Gd2ZnS4 (space group Fd-3m) by PBE => unit-cell volume (56 atoms) 1374 Å³